When L12 ScAl3 [Pm-3m] is calculated with PET-MAD (a learned potential that was trained on r2SCAN), at its own relaxed structure and not DFT's, the atomic volume is 17.2 Å^3/atom.
We ran SCAN on Sc2AgSi2 [P4/mbm] and found that its electronic density of states near the Fermi level (within about 0.2 eV) is 0.448 states/eV per atom.
When HgCdTe2 [P-4m2] is calculated with r²SCAN, the hole effective mass in the Fröhlich model is 0.34 mₑ and the m_e* (Fröhlich model) is 0.031 mₑ.
We ran r²SCAN on tetragonal BaGaMgPt2 [I-4m2, #119] and found that its G-modulus is 24.8 GPa, its modulus of elasticity in tension is 67.5 GPa, its Poisson coefficient is 0.36, its volumetric mass density is 9.49 g/cm^3, its B is 80.1 GPa and its universal elastic anisotropy index is 0.28.
When orthorhombic CaN3Ru [Cmcm, #63] is calculated with MACE-MPA-0 (machine-learned potential), the atomic volume is 14.1 Å^3/atom.
We ran r2SCAN+rVV10 on orthorhombic ordered K2AgIn0.25Al0.75As2 [Pccm, #49] and found that its enthalpy of formation is -0.55 eV/atom.
We ran r²SCAN on the (110) tetragonal Fe5NiPdPt3 surface [P4mm, #99] (7.5 Å slab) and found that its WF is 4.74 eV.
We ran r2SCAN with HSE06 band edges on a P dopant on an As site (P(As)) in cubic AsRuTa [F-43m, #216] (Δμ at the growth limit of lowest defect ΔH_f) and found that its ΔE_f(q = 0) with the Fermi energy at the VBM is 0.78 eV.
We ran r²SCAN on tetragonal Ga2Pt2Y [P4/nmm, #129] and found that its real part of the dielectric function at 633 nm is -6.0 and its optical dielectric constant (imaginary part, 633 nm) is 13.
We ran r²SCAN on the vacancy-W pair (Vac(Zn)–W(In)) in monoclinic GaInO4Zn [P2/m, #10] (alloy in an ordered configuration) (remark: W_In(+3) may not be converged) and found that its E_bind (positive if bound) for W(In)^{3+} + Vac(Zn)^{-} -> (W(In)-Vac(Zn))^{2+} is 1.67 eV and its E_bind (positive if bound) for W(In)^{3+} + Vac(Zn)^{2-} -> (W(In)-Vac(Zn))^{+} is 2.41 eV.
We ran r²SCAN on orthorhombic EuNb4O12Sr [Amm2, #38] and found that its μ_Eu is 6.55 Bohr magnetons.
When rhombohedral ordered Ta0.5Nb0.5C [R-3m, #166] is calculated with r²SCAN, the compression modulus is 325 GPa.